When amorphous Sb15Ge5Te54.4Se25.6 is calculated with r²SCAN+D3 (remark: a learned potential made the glass), the energy of formation per atom is -0.010 eV/atom. We ran r²SCAN+D3 on amorphous As43Sb9Se48 (remark: a learned potential made the glass) and found that its energy of formation per atom is -0.027 eV/atom. We ran r²SCAN on amorphous Si45Y26Mg20Ti9 oxide (remark: a learned potential made the glass) and found that its energy of formation per atom is -3.177 eV/atom. When amorphous silicon lanthanum oxynitride (Si0.57La0.43O1.482N0.202) is calculated with r²SCAN (remark: a learned potential made the glass), the energy of formation per atom is -3.047 eV/atom. We ran r²SCAN on amorphous silicon aluminum yttrium oxynitride (Si0.59Al0.27Y0.14O1.35N0.296) (remark: a learned potential made the glass) and found that its energy of formation per atom is -2.717 eV/atom. We ran r²SCAN+D3 on amorphous As26Si5S69 (remark: a learned potential made the glass) and found that its energy of formation per atom is -0.131 eV/atom. We ran r²SCAN+D3 on a-Se0.71Si0.16As0.13 (remark: a learned potential made the glass) and found that its energy of formation per atom is -0.191 eV/atom. When amorphous Al39Si35Mg26 oxide is calculated with r²SCAN (remark: a learned potential made the glass), the energy of formation per atom is -3.006 eV/atom.